Calculated properties

Task: estimate the r²SCAN result for Cm2Cl5 (C2/c, monoclinic).
Answer: energy above the ground-state hull 35 meV/atom, cohesion energy 4.40 eV per atom, density 6.32 g cm⁻³, M_tot 13 μB per formula unit and ΔH_f (incl. SOC) -2.346 eV per atom

Q: What does r²SCAN give for F6 Hf1 Sn1 (Fm-3m, cubic)?
A: The energy above the ground-state hull is 75 meV/atom, the cohesion energy is 5.24 eV per atom, the density is 4.00 g cm⁻³ and the ΔH_f (incl. SOC) is -3.369 eV per atom.

Task: estimate the r²SCAN result for ordered Sc0.5Al0.5N (Pmc2_1, orthorhombic).
Answer: energy above the ground-state hull 197 meV/atom, cohesion energy 6.01 eV per atom and density 3.42 g cm⁻³

Q: What does r2SCAN+U give for Ga2VMoO6 (C2/c)?
A: The energy above the ground-state hull is 92 meV/atom and the density is 5.14 g cm⁻³.